Hg₂CdSeTe₂ (space group #36), (010) surface, 3.9 Å film by DFT (r2SCAN) -> avg. NN distance rNN 2.662 angstrom, slab thickness between the outermost nuclei 2.198 angstrom, shortest interatomic distance 2.588 angstrom
Sn₂BiYO₇ (space group #74) by r²SCAN shifted to the HSE06 gap+SOC -> refractive index along the a axis at 589 nm 2.20, refractive index nb at 589 nm 2.22, refractive index along the c axis at 589 nm 2.22
Ruddlesden-Popper PbBa₂O₄ (space group #139) by r²SCAN0, of the electrons alone, at long wavelengths -> optical birefringence 0.042, refractive index (RI) 2.007
zinc-blende AlSb by DFT (r2SCAN) (remark: signs depend on the cell's orientation) -> second-order nonlinear coefficient d14 63.2 pm/V
Ga₃V₄Hf₂C₃ (space group #15) by DFT (r2SCAN) -> nearest-neighbour bond length d(V–C) 2.00 angstrom, nearest-neighbour bond length d(Hf–C) 2.27 angstrom, shortest Ga–Ga bond length 2.64 angstrom
ScCeI₄ (space group #10) by hybrid DFT (HSE06) -> computed electronic band gap 0.00 eV
In₂Se₅ (space group #9) by r²SCAN+rVV10 -> In-projected mean phonon frequency 116 1/cm, Se-projected mean phonon frequency 136 1/cm
C₄H₁₄F₅InN₂ (space group #72) by r²SCAN+rVV10 shifted to the HSE06 gap -> photon energy hν at the 1 per micron onset of direct absorption 7.58 eV, computed onset energy in excess of the band gap Eg 0.10 eV, photon energy hν at the 10 per micron onset of direct absorption 8.02 eV, direct absorption coefficient at 589 nm 0.00 per μm, ideal solar cell efficiency for a 0.5 μm thick absorber with direct absorption only 0.0 %